First-principles data

ordered Cd2Sn0.5Si0.5O4 (I-4) by PBEsol → harmonic mean of the directional hole effective masses 3.017 m_e, shear modulus (VRH average) 10.28 GPa, Young's modulus (Voigt–Reuss–Hill average) 29.26 GPa, single-crystal elastic constant C11 69.93 GPa, single-crystal elastic constant C12 65.45 GPa
ordered CuIn0.5Al0.5O2 (P2/m), -1% biaxial strain in the (100) plane by PBEsol+U (remark: doubtful) → harmonic mean of the directional hole effective masses 1.287 m_e
BiSb3P4S4 (P1) by optB88-vdW → harmonic mean of the directional hole effective masses 0.415 m_e
InGeS3 (C2/m), at 0.5 GPa by r2SCAN+D3(BJ) (remark: doubtful) → harmonic mean of the directional hole effective masses 0.814 m_e
Sc3Ga2Al2N7 (R3m), +2.4% uniaxial strain along [11-20], other dimensions held by r²SCAN → harmonic mean of the directional hole effective masses 0.555 m_e, energy relative to the unstrained structure 8.032 meV per atom, uniaxial normal stress (compression negative) 10.53 GPa
B7As2Sb5 (R3m) by r²SCAN → harmonic mean of the directional hole effective masses 0.213 m_e
RbAlO2 (I-42d) by MS1 → harmonic mean of the directional hole effective masses 1.872 m_e
PbTaNbV2O11 (R3m) by PBEsol → harmonic mean of the directional hole effective masses 1.837 m_e, median photon energy hν for optical transitions 5.643 eV
Ag3TlZrS4 (P-43m), -1% biaxial strain in the (001) plane by PBEsol → harmonic mean of the directional hole effective masses 0.739 m_e, energy relative to the unstrained structure 1.270 meV per atom, average of the two in-plane principal stresses (tension taken as positive) -0.748 GPa
In2Ga4Te5Se (Cm) by r2SCAN+D3(BJ) → harmonic mean of the directional hole effective masses 0.359 m_e
ordered Sn0.5Ge0.5Se (P21/c), freestanding sheet, 1 layer by LDA → harmonic mean of the directional hole effective masses 0.249 m_e
Ca2SiS4 (P21/m) by PBEsol → harmonic mean of the directional hole effective masses 0.684 m_e
Zn2SiO4-II, -3% uniaxial strain along [001] by TPSS → harmonic mean of the directional hole effective masses 2.677 m_e
SiH2Br2 (C2/c) by rVV10 (remark: doubtful) → harmonic mean of the directional hole effective masses 2.519 m_e
C20H16Br2 (P-1), at 6 GPa by rVV10 (remark: doubtful: the cell isn't fully relaxed) → harmonic mean of the directional hole effective masses 1.709 m_e
ordered AgGa0.5Al0.5O2 (Pnnm) by r²SCAN (remark: doubtful: two programs disagree under PBEsol) → harmonic mean of the directional hole effective masses 2.039 m_e
anti-Ruddlesden-Popper Sr4Sb2O by WC → harmonic mean of the directional hole effective masses 0.265 m_e
CAl4Cl6O (R3m) by r²SCAN (remark: doubtful) → harmonic mean of the directional hole effective masses 1.379 m_e
Na6SnS4 (P63mc) by PBEsol (remark: doubtful) → harmonic mean of the directional hole effective masses 1.503 m_e
AgZn2GaS4 (I-42m) by r2SCAN+D4 → harmonic mean of the directional hole effective masses 0.604 m_e
ordered Hf0.125Ti0.875O2 (P1), +2% uniaxial strain along [001], other dimensions held by PBEsol → harmonic mean of the directional hole effective masses 1.531 m_e, energy relative to the unstrained structure 3.611 meV per atom, uniaxial normal stress (compression negative) 5.794 GPa
Hf2SnS2Se4 (P3m1) by MS1 → harmonic mean of the directional hole effective masses 0.286 m_e
CaLa2SiO6 (R-3) by N12 → harmonic mean of the directional hole effective masses 1.526 m_e
BiAs7O12 (P1) by optPBE-vdW (remark: doubtful) → harmonic mean of the directional hole effective masses 2.396 m_e
Sr2PbO4 (Cmce) by PBEsol (remark: doubtful) → harmonic mean of the directional hole effective masses 0.755 m_e
Te2O2SeS (Pm), +2% biaxial strain in the (001) plane by LDA → harmonic mean of the directional hole effective masses 0.774 m_e
AgZnScSe3 (Cm) by r²SCAN (remark: doubtful) → harmonic mean of the directional hole effective masses 0.698 m_e
CaN6 (Fddd), -2.4% biaxial strain in the (100) plane by LDA (remark: doubtful) → harmonic mean of the directional hole effective masses 4.259 m_e
ScAsSe (Pnma) by TASK → harmonic mean of the directional hole effective masses 0.340 m_e
Sr6N2BiSb (Fm-3m) by GLLB-SC → harmonic mean of the directional hole effective masses 0.295 m_e
Bi2Sb4Se4Te5 (Cm), freestanding sheet, 1 layer by rVV10 → harmonic mean of the directional hole effective masses 0.285 m_e
PtC2O4 (P21/c) by WC → harmonic mean of the directional hole effective masses 1.624 m_e